DFT results

Formula & Symmetry & System & Functional & Remark & Result \\
\hline
tetragonal SrPd$_{4}$Ga$_{2}$ & P4$_{2}$/mnm, No. 136 & - & r²SCAN & - & atomic volume 17.8 Å^3/atom \\
rhombohedral RbTmSeS & R3m, No. 160 & - & r2SCAN+rVV10 & - & effective mass of holes in the a–b plane 0.55 m₀; hole eff. mass (c direction) 4.5 m₀ \\
monoclinic CaGe$_{3}$S$_{4}$ & Pm, No. 6 & - & r2SCAN+rVV10 & - & principal component of the electric field gradient at the calcium site -1.94 ×10²¹ V/m²; quadrupole asymmetry parameter for calcium 0.90; Ca quadrupolar coupling magnitude 1.92 MHz; maximum calcium nuclear quadrupole resonance (NQR) frequency 0.376 MHz \\
hexagonal Zr$_{5}$Si$_{3}$ (10$\bar{1}$0)/tetragonal MnIr (112) & - & - & r2SCAN+rVV10 & - & work of separation W$_{sep}$ 4.64 J/m²; minimum interfacial distance 2.34 Å; work function of the film minus that of the substrate -0.671 eV \\
hexagonal BaAlBO$_{3}$F$_{2}$ & P$\bar{6}$2c, No. 190 & Hg replacing Al, 1 out of 6 & r²SCAN & - & a-axis lattice constant 4.914 Å; lattice parameter c 9.548 Å; average distance from the dopant site to its 5 nearest neighbors 2.204 Å; relative variation of the volume per atom 3.021 % \\
orthorhombic PbBi$_{2}$S$_{4}$ (001)/tetragonal BaTiO$_{3}$ (100) & - & - & r2SCAN+rVV10 & - & work of separation W$_{sep}$ 1.10 J/m²; minimum interfacial distance 2.53 Å \\
K2C2 & I41/acd & - & r²SCAN & - & potassium 3p occupation number per atom 6.0; occupied K 3p band center relative to the valence band maximum -12.89 eV; carbon 2p occupation number per atom 3.3; occupied C 2p band center relative to the valence band maximum -1.13 eV \\
MgGeTeO6 & P-31c & - & r²SCAN & - & Froehlich coupling parameter of the electron polaron 1.58; binding energy of the electron polaron 123 meV; electron polaron mass 0.52 m₀; mean polar LO phonon energy 77 meV \\
cubic hafnium oxysulfide (HfOS) & P2$_{1}$3, No. 198 & - & r²SCAN & - & position of the strongest infrared absorption band 525 cm⁻¹; integrated intensity of the strongest infrared absorption band 1346 km/mol; sum of IR intensities 2639 km/mol; highest infrared-active longitudinal optical mode frequency 633 cm⁻¹ \\
monoclinic Na$_{3}$Ce$_{2}$ThTe$_{6}$ & C2/m, No. 12 & - & r2SCAN+rVV10 & - & shortest Th–Te distance 3.15 Å; shortest Ce–Te distance 3.21 Å; shortest Na–Te distance 3.21 Å \\
cubic calcium difluoride (CaF$_{2}$) & Fm$\bar{3}$m, No. 225 & free carriers (electrons) & HSE06+SOC & - & absolute Seebeck coefficient S(T = 300 K) at doping level N = 1e+18 cm⁻³ -417 μV K⁻¹; absolute Seebeck coefficient S(T = 300 K) at doping level N = 1e+19 cm⁻³ -226 μV K⁻¹; absolute Seebeck coefficient S(T = 300 K) at doping level N = 1e+20 cm⁻³ -75 μV K⁻¹ \\
tetragonal K$_{2}$Ca$_{2}$BiSb & P4mm, No. 99 & - & r2SCAN+rVV10 & - & energy above hull (E$_{hull}$) 11 meV per atom; E$_{coh}$ 2.85 eV/atom; mass per unit volume 3.46 g/cc; formation energy with SOC -0.909 eV/atom \\
Fe2Si & P-3m1 & +1% biaxial strain in the (0001) plane & TM & - & magnetic moment 0.67 μ_B/atom \\
monoclinic Zn$_{2}$SnSeS$_{3}$ & Cm, No. 8 & - & PET-OMat-S (machine-learned potential) & - & atomic volume 24.2 Å^3/atom \\
CaLaO2 & R-3m & - & r2SCANh & - & calculated energy band gap 0.00 eV \\
trigonal Ta$_{2}$Nb$_{2}$W$_{7}$Mo & P3m1, No. 156 & neutral vacancy on the W sublattice (next to 4 Ta and 4 W), 36-atom simulation cell, with respect to the elemental phases & HSE06 & doubtful: it includes the strain energy of another functional's geometry & defect formation enthalpy ΔH$_{f}$ 4.60 eV \\
monoclinic ScHf$_{3}$Si$_{4}$ & Pm, No. 6 & - & r²SCAN & - & 400–700 nm absorption cross section per volume of a sphere in water in the small-particle limit 14 μm²/μm³; 700–1350 nm absorption cross section per volume of a sphere in water in the small-particle limit 5.2 μm²/μm³ \\
GaAs0.5P0.5/GaAs0.375P0.625 on In0.4375Ga0.5625P(001) & - & - & HSE06+SOC & - & electron barrier from the first layer into the second layer -0.0708 eV; hole barrier from the first layer into the second layer 0.0199 eV; calculated band gap E$_{g}$ of the first layer 1.79 eV; calculated band gap E$_{g}$ of the second layer 1.74 eV \\
tetragonal BSi$_{2}$As & I$\bar{4}$2d, No. 122 & under 4.5 GPa & PBEsol & - & frequency of the lowest Γ-point optical mode (negative values denote imaginary frequencies) 140.5 cm⁻¹ \\
orthorhombic Ca$_{3}$Al$_{2}$Ge$_{2}$ & Immm, No. 71 & - & r²SCAN & - & principal component of the electric field gradient at the aluminum site -1.38 ×10²¹ V/m²; quadrupole asymmetry parameter for aluminum 0.58; Al quadrupolar coupling magnitude 4.88 MHz; maximum aluminum nuclear quadrupole resonance (NQR) frequency 1.38 MHz; principal component of the electric field gradient at the germanium site 1.15 ×10²¹ V/m²; quadrupole asymmetry parameter for germanium 0.22 \\
monoclinic ZrO2 & P21/c & Ga on Zr's site next to Nb on Zr's site & HSE06 & the host may rearrange around Ga_Zr–Nb_Zr(+2); the host may rearrange around Ga_Zr(+2) & complex binding energy for Fermi level at the host's own trapped hole's level (> 0 is attractive) -0.04 eV \\
Ca5Bi3F & I4/mcm & Bi on F's site & r2SCAN+rVV10 with HSE06 band edges & further charges may be stable & (0/-) thermodynamic transition level above the valence band edge 0.19 eV; (0/-) thermodynamic transition level below the conduction band edge 0.23 eV \\
orthorhombic CaTa$_{2}$F$_{11}$ & Ibam, No. 72 & - & r²SCAN & - & ⟨q$_{Bader}$⟩(Ca) 1.75 e; ⟨q$_{Bader}$⟩(Ta) 3.10 e; ⟨q$_{Bader}$⟩(F) -0.72 e \\
P63/mmc Hf2S(10-10) on Pnma SrGd2O4(100) & - & - & r2SCAN+rVV10 & this method failed a lab check: work of separation & work of separation W$_{sep}$ 1.90 J/m² \\
monoclinic Cr$_{3}$Se$_{2}$S$_{2}$ & C2/m, No. 12 & - & r²SCAN & - & principal component of the electric field gradient at the selenium site 5.12 ×10²¹ V/m²; quadrupole asymmetry parameter for selenium 0.06; principal component of the electric field gradient at the sulfur site -2.93 ×10²¹ V/m²; quadrupole asymmetry parameter for sulfur 0.36; S quadrupolar coupling magnitude 4.92 MHz; maximum sulfur nuclear quadrupole resonance (NQR) frequency 2.51 MHz \\
Cs2SiP2 & Ibam & - & r2SCAN+SOC & - & intrinsic a-axis thermopower at 900 K -592 μV K⁻¹; S$_{b}$ (undoped, 900 K) -373 μV K⁻¹; thermoelectric power of the undoped crystal parallel to the c axis at 900 K 29 μV K⁻¹ \\
trigonal Cs$_{3}$BiU$_{2}$S$_{9}$ & P$\bar{3}$m1, No. 164 & - & HSE06 & - & calculated E$_{g}$^dir 1.26 eV; calculated E$_{g}$ (with SOC) 0.74 eV; calculated minimum direct band gap with spin-orbit coupling 0.94 eV \\
ZnTiCl6 & Fm-3m & - & PBEsol & doubtful & average electron effective mass 1.94 m₀ \\
rhombohedral Rh$_{3}$Ga$_{2}$Al$_{2}$ & R$\bar{3}$m, No. 166 & - & r²SCAN & - & 400–700 nm absorption cross section per volume of a sphere in water in the small-particle limit 23 μm²/μm³; 700–1350 nm absorption cross section per volume of a sphere in water in the small-particle limit 7.1 μm²/μm³ \\
tetragonal AgGaSiO$_{4}$ & I$\bar{4}$, No. 82 & free carriers (electrons) & r2SCAN+SOC & - & absolute Seebeck coefficient S(T = 600 K) at doping level N = 1e+18 cm⁻³ -466 μV K⁻¹; absolute Seebeck coefficient S(T = 600 K) at doping level N = 1e+19 cm⁻³ -272 μV K⁻¹; absolute Seebeck coefficient S(T = 600 K) at doping level N = 1e+20 cm⁻³ -105 μV K⁻¹ \\
hexagonal Y$_{3}$AuAl$_{3}$Sn$_{2}$ & P$\bar{6}$2m, No. 189 & - & r²SCAN & - & mean Bader basin volume V$_{Bader}$ of Y 16.8 Å^3; mean Bader basin volume V$_{Bader}$ of Au 33.5 Å^3; mean Bader basin volume V$_{Bader}$ of Al 15.7 Å^3; mean Bader basin volume V$_{Bader}$ of Sn 35.5 Å^3 \\
monoclinic LiRuF$_{4}$ & P2$_{1}$/c, No. 14 & - & r²SCAN & - & effective density of states at the valence band edge at 300 K 2.3e+21 per cm³; splitting between the top valence band and the next same-spin band 0.00 eV; energy spacing ΔE between the α- and β-spin valence-band tops 0.26 eV \\